Simulation summary

crystal & symmetry & method & remark & result \\
\hline
CuW₂ & Fmmm, No. 69 & EAM (force field) & doubtful: it relaxed to a cell whose proportions differ from the given one's by over 8% & volume of the unit cell (Z = 4) 183.3 Å³ \\
Ag₂CdPbS₃Te & Cm, No. 8 & PBEsol & - & unit-cell volume 423.5 Å³; number of formula units Z 2 \\
BaHO₂V & P4/mmm, No. 123 & PBEsol & - & volume of the unit cell 60.41 Å³; number of atoms in the cell 5 \\
Cu₄MgMn & F4̄3m, No. 216 & r²SCAN & - & volume of the conventional unit cell (Z = 4) 324.0 Å³; volume per atom 13.50 Å³ \\
CScSnZr & P6̄m2, No. 187 & PET-OMAD-S (machine-learned potential) & - & unit cell volume (Z = 2) 141.3 Å³ \\
Ruddlesden-Popper distrontium titanate & - & r²SCAN+D3 & - & unit-cell volume 188.3 Å³; number of formula units Z 2 \\
SrZn₅ & P6/mmm, No. 191 & r²SCAN & - & unit cell volume (6 atoms) 109.1 Å³; volume per atom 18.18 Å³ \\
PNO2Br6 & C2/m & LDA & - & cell volume V (20 atoms) 448.4 Å³ \\